## GaZn2AuSr (space group I4mm), neutral zinc vacancy (V_Zn), 25-atom simulation cell
HSE results
density of states within about 0.4 eV of the Fermi level: 0.405 states/eV per atom

## TaNi6Sn (space group P4/mmm)
GGA-PBEsol results
bulk modulus: 212 GPa

## melt-quenched amorphous Zr33.33O66.67 (at.%), palladium on the zirconium site (Pd_Zr)
HSE results
remark: this method missed its lab check; a learned potential made the glass
standard deviation over sites of the vertical level above valence band (charge +1 to 0): 0.47 eV
standard deviation over sites of the vertical level above valence band (charge 0 to -1): 0.59 eV
standard deviation over sites of the vertical level above valence band (charge -1 to 0): 0.46 eV
standard deviation over sites of the vertical level above valence band (charge -1 to -2): 0.63 eV
standard deviation over sites of the vertical level above valence band (charge -2 to -1): 0.32 eV
standard deviation over sites of the vertical level above valence band (charge -3 to -2): 0.34 eV

## K2MnTiS4 (space group Fddd)
r²SCAN+rVV10 results
energy above hull: 51 meV/atom
cohesive energy: 4.24 eV/atom
density: 2.42 g/cm³